Simulation summary

Q: What does PBEsol give for rhombohedral Zn$_4$Hg$_3$Se$_3$Te$_4$ (space group R3m)?
A: The cell volume V (hexagonal axes) is 1187 Å³ and the number of atoms in the cell is 42.

Task: estimate the r2SCAN result for orthorhombic Er$_3$Rh$_2$Ge$_2$Si (space group Cmcm).
Answer: cell volume V (Z = 4) 614.7 Å³ and volume per atom 19.21 Å³

Q: What does PBEsol give for orthorhombic SrLaLiSTe$_2$ (space group Cmcm)?
A: The cell volume V is 676.7 Å³, the number of atoms in the cell is 24 and the volume per atom is 28.20 Å³.

Q: What does r²SCAN+rVV10 give for orthorhombic germylene (space group Cmcm)?
A: The cell volume V is 160.9 Å³ and the number of atoms in the cell is 12.

Task: estimate the r2SCAN result for indium gallium aluminum antimonide (InGaAl2Sb4) (space group P3m1).
Answer: cell volume V 245.4 Å³ and number of atoms in the cell 8

Q: What does PBE+U give for tetragonal Eu$_2$RhIn$_6$Pb$_2$ (space group P4/mmm)?
A: The cell volume V (11 atoms) is 294.0 Å³.

Task: estimate the PBEsol result for tetragonal Ca$_4$In$_2$O (space group I4$_1$/amd).
Answer: cell volume V (Z = 4) 650.3 Å³ and volume per atom 23.23 Å³

Task: estimate the HSE06+D3(BJ) result for monoclinic VPtSSe$_3$ (space group Pm).
Answer: cell volume V 112.8 Å³ and number of atoms in the cell 6

Q: What does PBEsol give for SrSnS2 (space group Cm)?
A: The cell volume V is 205.8 Å³, the number of atoms in the cell is 8 and the volume per atom is 25.73 Å³.

Task: estimate the r2SCAN result for LiInSe2 (space group Pna21).
Answer: cell volume V (Z = 4) 422.7 Å³ and volume per atom 26.42 Å³

Q: What does PET-OMat-S (machine-learned potential) give for hexagonal GaIn$_5$N$_6$ (space group P-6m2)?
A: The cell volume V is 177.0 Å³ and the number of formula units Z is 1.

Task: estimate the r2SCAN result for hexagonal Er$_5$HgTl$_3$ (space group P6$_3$/mcm).
Answer: cell volume V (18 atoms) 479.3 Å³

Task: estimate the r2SCAN result for Mg3Cu13 (space group P4mm).
Answer: cell volume V (16 atoms) 200.5 Å³ and volume per atom 12.53 Å³

Q: What does r2SCAN give for rhombohedral InSbO$_2$ (space group R-3m)?
A: The cell volume V (hexagonal axes, 12 atoms) is 192.0 Å³.

Task: estimate the MACE-MPA-0 (machine-learned potential) result for trigonal WMo$_7$N$_8$ (space group P3m1).
Answer: cell volume V 159.0 Å³ and number of formula units Z 1

Task: estimate the r2SCAN result for tetragonal GdCo$_4$B$_4$ (space group P4$_2$/nmc).
Answer: cell volume V 174.8 Å³ and number of formula units Z 2

Q: What does r²SCAN+rVV10 give for trigonal Ge$_2$Te$_3$ (space group P-31m)?
A: The cell volume V (Z = 2) is 294.9 Å³.

Q: What does PBEsol give for monoclinic HfTaN (space group Pm)?
A: The cell volume V (12 atoms) is 166.8 Å³ and the volume per atom is 13.90 Å³.

Task: estimate the SevenNet-0 (machine-learned potential) result for trigonal MgCoO$_2$ (space group P3m1).
Answer: cell volume V 49.15 Å³ and number of formula units Z 1

Task: estimate the MACE-MPA-0 (machine-learned potential) result for monoclinic Zn$_2$SSe (space group Cm).
Answer: cell volume V 528.0 Å³ and number of formula units Z 6

Q: What does HISS give for kusachiite (copper bismuth oxide) (remark: not the ground state)?
A: The cell volume V is 421.7 Å³, the number of formula units Z is 4 and the volume per atom is 15.06 Å³.

Q: What does r2SCAN give for monoclinic ZrMn$_2$Pd$_8$ (space group C2/m)?
A: The cell volume V (Z = 2) is 338.1 Å³.

Q: What does HSE06 give for hexagonal Ti$_6$InBi (space group P-6m2)?
A: The cell volume V is 144.3 Å³ and the number of formula units Z is 1.

Task: estimate the PBEsol result for In4GeS3 (space group Pmmn).
Answer: cell volume V 408.7 Å³ and number of formula units Z 2

Task: estimate the r2SCAN result for monoclinic Pd$_8$Si$_2$Se (space group C2/m).
Answer: cell volume V (22 atoms) 330.4 Å³

Task: estimate the r²SCAN+rVV10 result for rhombohedral CaLaBiTe (space group R3m).
Answer: cell volume V (hexagonal axes, Z = 3) 414.7 Å³

Task: estimate the PBEsol result for AuCu2AsS4 (space group P-42m).
Answer: cell volume V 153.2 Å³ and number of atoms in the cell 8

Q: What does r2SCAN give for monoclinic Be$_2$Pb$_2$AsP$_3$ (space group C2)?
A: The cell volume V (16 atoms) is 344.0 Å³.

Task: estimate the MACE-MPA-0 (machine-learned potential) result for tetragonal LuScNiO$_4$ (space group I4mm).
Answer: cell volume V 159.4 Å³ and number of atoms in the cell 14

Q: What does optB86b-vdW give for distorted 1T-niobium ditelluride?
A: The cell volume V (Z = 6) is 472.4 Å³ and the volume per atom is 26.24 Å³.

Task: estimate the r²SCAN+rVV10 result for hexagonal chromium arsenide (space group P6$_3$/mmc).
Answer: cell volume V 66.04 Å³ and number of atoms in the cell 4

Task: estimate the LDA result for trigonal Zr$_4$Si$_2$CN (space group P-3m1).
Answer: cell volume V 121.9 Å³ and number of formula units Z 1